{"formula": "LiFeSe₂", "sg": "Cm", "xc": "r2SCAN+rVV10", "net moment [μB/formula unit]": 0.00}
{"formula": "K₄Na₂TeO₆", "sg": "P2₁/c", "xc": "r2SCAN meta-GGA", "net moment [μB/formula unit]": 0.00}
{"formula": "LiMgAs", "sg": "F4̄3m", "xc": "r2SCAN+rVV10", "net moment [μB/formula unit]": 0.00}
{"formula": "ZrAgZn", "sg": "P6₃/mmc", "xc": "r2SCAN meta-GGA", "net moment [μB/formula unit]": 0.00}
{"formula": "corundum-type In2O3", "sg": "R-3c", "xc": "r2SCAN meta-GGA", "net moment [μB/formula unit]": 0.00}
{"formula": "TbPdTl", "sg": "P6̄2m", "xc": "BEEF-vdW", "remark": "4f moments left out", "net moment [μB/formula unit]": 0.00}
{"formula": "KMn₄AsSe₃", "sg": "Cmcm", "xc": "r2SCAN+rVV10", "net moment [μB/formula unit]": 0.00}
{"formula": "CrRu₃", "sg": "P6₃/mmc", "xc": "r2SCAN meta-GGA", "net moment [μB/formula unit]": 0.8}
{"formula": "RbPbSbF₆", "sg": "Imm2", "xc": "r2SCAN+rVV10", "net moment [μB/formula unit]": 0.00}
{"formula": "LiZnSi", "sg": "P6̄m2", "xc": "r2SCAN+rVV10", "net moment [μB/formula unit]": 0.00}
{"formula": "Li₃BN₂ (lithium boron nitride)", "sg": "I4̄2d", "xc": "r2SCAN meta-GGA", "net moment [μB/formula unit]": 0.00}
{"formula": "hexagonal Ge₂Sb₂TeSe₄", "sg": "P3̄m1", "xc": "r2SCAN+D4", "net moment [μB/formula unit]": 0.00}
{"formula": "HfTi₂CuN", "sg": "P4/mmm", "xc": "r2SCAN meta-GGA", "net moment [μB/formula unit]": 0.00}
{"formula": "TlAsO₂", "sg": "Cc", "xc": "r2SCAN+rVV10", "net moment [μB/formula unit]": 0.00}
{"formula": "corundum vanadium sesquioxide", "xc": "GGA-PBE", "remark": "other calculations of this phase find no net moment", "net moment [μB/formula unit]": 2.21}
{"formula": "Li2GeSe3", "sg": "Cmc21", "xc": "HSE06 hybrid DFT", "net moment [μB/formula unit]": 0.00}
{"formula": "Ti₂In", "sg": "I4/mmm", "xc": "r2SCAN meta-GGA", "net moment [μB/formula unit]": 0.00}
{"formula": "LiCaAuC₄", "sg": "C2", "xc": "r2SCAN meta-GGA", "net moment [μB/formula unit]": 0.00}
{"formula": "LaNb₆S₈", "sg": "P3̄", "xc": "r2SCAN+rVV10", "net moment [μB/formula unit]": 0.00}
{"formula": "ThGeO₄ (thorium germanate)", "sg": "I4₁/amd", "xc": "HSE06 hybrid DFT", "net moment [μB/formula unit]": 0.00}
{"formula": "Li2V3WO8", "sg": "C2/m", "xc": "r2SCAN+U", "remark": "the magnetic order is undecided", "net moment [μB/formula unit]": 5.00}
{"formula": "breathing pyrochlore LiGaCr₄O₈", "xc": "r2SCAN+U", "net moment [μB/formula unit]": 0.00}
{"formula": "B2 TiCo", "xc": "r2SCAN+rVV10", "net moment [μB/formula unit]": 0.86}
{"formula": "Ce₂CS", "sg": "R3̄m", "xc": "r2SCAN meta-GGA", "net moment [μB/formula unit]": 0.00}
{"formula": "KMnBi", "sg": "P4/nmm", "xc": "r2SCAN+rVV10", "net moment [μB/formula unit]": 0.00}
{"formula": "Ba₂LaAg₅S₆", "sg": "C2/m", "xc": "r2SCAN meta-GGA", "net moment [μB/formula unit]": 0.00}